First-principles data

r²SCAN+U predicts that SrZnCr(PO$_{4}$)$_{2}$ in P-1 has a D$_{calc}$ of 4.22 g/cm³ and a decomposition energy (negative if stable) of 37 meV per atom. r²SCAN+rVV10 predicts that amorphous silicon germanium aluminum boron oxide (Si$_{0.46}$Ge$_{0.29}$Al$_{0.13}$B$_{0.12}$O$_{1.875}$) (remark: a learned potential made the glass) has a material density of 2.759 g/cm³, a Young's modulus E of 58.384 GPa, a mean number of nearest neighbours around a cation of 3.904, an average distance between bonded atoms of 1.652 Å and a ΔE$_{f}$ of -2.551 eV atom⁻¹. r²SCAN+rVV10 gives a-Se-Ge-Te (34 at.% Ge and 20 at.% Te, balance Se) (remark: a learned potential made the glass) a material density of 4.60 g/cm³. r²SCAN+rVV10 predicts that C7H3NO6U in P212121 has a D$_{calc}$ of 3.21 g/cm³.